RhTeI [#160] / r²SCAN+rVV10 / unit cell volume (hexagonal axes, 9 atoms) 250.6 Å³
SrAg$_5$ [#216] / r²SCAN+SOC / unit cell volume 500.0 Å³ / number of atoms in the cell 24
Zr$_2$CN$_4$ [#164] / BEEF-vdW / unit cell volume 89.58 Å³ / number of formula units Z 1
V2N [Pnnm] / DFT (PBEsol) / unit cell volume (Z = 2) 60.84 Å³
TlAuSnTe$_2$ [#13] / r²SCAN+rVV10 / unit cell volume (10 atoms) 324.8 Å³
Ti$_3$MoSi$_3$Ge [#6] / DFT (PBE) / unit cell volume (8 atoms) 120.3 Å³
Ca2PtAu [P4/mmm] / DFT (PBEsol) / unit cell volume 86.11 Å³ / number of atoms in the cell 4
NbV$_2$In$_3$ [#12] / DFT-LDA / unit cell volume 205.7 Å³ / number of atoms in the cell 12
K$_2$NaLiZn$_2$S$_4$ [#21] / r2SCAN meta-GGA / unit cell volume 436.3 Å³ / number of formula units Z 2
ZnGa$_6$SiN$_8$ [#6] / DFT-LDA / unit cell volume (Z = 1) 178.5 Å³
gallium tribromide [#14] / PET-OMATPES (a learned potential that was trained on r²SCAN), at its own relaxed structure and not DFT's / unit cell volume 558.2 Å³ / number of atoms in the cell 16
TiSi$_3$O$_8$ [#71] / MACE-MPA-0+D3(BJ) (machine-learned potential) / unit cell volume 204.9 Å³ / number of atoms in the cell 24 / volume per atom 8.536 Å³
NaRhTe$_2$ [#160] / revTPSS / unit cell volume (hexagonal axes) 306.1 Å³ / number of atoms in the cell 12
MgZrCoRh [#111] / HSEsol+SOC / unit cell volume 238.4 Å³ / number of formula units Z 4
NpS$_4$Cl$_4$ [#12] / r²SCAN+rVV10 / unit cell volume (18 atoms) 492.8 Å³
Ba2PtTe [R-3m] / r²SCAN+rVV10 / unit cell volume (hexagonal axes, Z = 3) 446.9 Å³
ThMgNi$_2$Bi$_2$ [#115] / r²SCAN+rVV10 / unit cell volume 135.5 Å³ / number of formula units Z 1 / volume per atom 22.59 Å³
W$_2$PtPd$_3$ [#25] / r2SCAN meta-GGA / unit cell volume 89.46 Å³ / number of atoms in the cell 6
Sc$_5$Co$_4$Ge [#123] / DFT-LDA (remark: doubtful) / unit cell volume 146.6 Å³ / number of atoms in the cell 10 / volume per atom 14.66 Å³
manganese sesquioxide [#206] / SevenNet-0 (machine-learned potential) / unit cell volume (Z = 16) 888.4 Å³
Zn2SSe [P3m1] / DFT (PBEsol) / unit cell volume (4 atoms) 83.22 Å³ / volume per atom 20.81 Å³
In$_2$GaN$_2$As [#156] / HSE06 hybrid DFT / unit cell volume 106.1 Å³ / number of formula units Z 1
CaF2 [Fm-3m] / revTPSS / unit cell volume (Z = 4) 165.4 Å³
cadmoindite (cadmium indium sulfide) / rVV10 / unit cell volume (56 atoms) 1351 Å³
C$_{19}$H$_{16}$ClNO [#2] / r²SCAN+rVV10 / unit cell volume (Z = 2) 722.0 Å³
LiNiRuF6 [R3] / r²SCAN+rVV10 / unit cell volume (hexagonal axes, 27 atoms) 300.5 Å³
Sr$_4$CaMn$_5$O$_{15}$ [#10] / PBE+U / unit cell volume 288.2 Å³ / number of formula units Z 1
SnSF$_2$ [#2] / r²SCAN+rVV10 / unit cell volume 471.4 Å³ / number of atoms in the cell 24
W$_3$Pt$_2$Al$_4$ [#21] / EAM (force field) (remark: doubtful: it relaxed to a cell whose proportions differ from the given one's by over 8%) / unit cell volume 310.2 Å³ / number of atoms in the cell 18 / volume per atom 17.23 Å³
K$_4$Ac$_3$PuTe$_8$ [#166] / r²SCAN+rVV10 / unit cell volume (hexagonal axes, Z = 3) 1908 Å³
iron [#225] / DFT (PBEsol) (remark: doubtful) / unit cell volume 39.46 Å³ / number of atoms in the cell 4
Hg$_5$SeTe$_4$ [#160] / r²SCAN+rVV10 / unit cell volume (hexagonal axes) 1007 Å³ / number of formula units Z 3